[DFT (r2SCAN)] V-Fe-Sn compound VFe4Sn in F-43m: permittivity at 633 nm (ε1) = -5.1, permittivity at 633 nm (ε2) = 26
[DFT (r2SCAN)] CuSc2SbO6 in R3: distance to the next valence band = 0.12 eV
[hybrid DFT (HSE06)] YPdGe2 in Cmcm, (001) surface, 6.4 Å film (remark: doubtful: it includes the strain energy of another functional's geometry): surface energy = 1.08 J/m2
[PET-MAD-S 1.6 (machine-learned potential)] Hf-Pd-Al compound HfPd8Al2 in Immm: formation energy = -0.74 eV/atom
[DFT-PBEsol] Cs2InH4F in P4/mmm (remark: without LO-TO splitting): highest zone-center phonon = 1394 cm-1
[DFT (r2SCAN)] Co-Ag-Zn compound CoAgZn2 in P4/mmm: field gradient Vzz (Zn) = 0.80 ×10²¹ V/m², field gradient's asymmetry (Zn) = 0.00, quadrupole coupling size (Zn) = 2.36 MHz, highest NQR line (Zn) = 0.709 MHz
[DFT (r2SCAN)] BaAl(BO3)F2 in P-62c: quadrupole coupling size (Al) = 5.45 MHz, highest NQR line (Al) = 1.63 MHz, field gradient Vzz (B) = 2.56 ×10²¹ V/m², field gradient's asymmetry (B) = 0.00, quadrupole coupling size (B) = 2.51 MHz, highest NQR line (B) = 1.26 MHz
[DFT (r2SCAN)] Ba-Cu-Sn compound BaCu2Sn2 in C2/m: interband ε2 (3 eV) = 13, interband ε2 (5 eV) = 6.5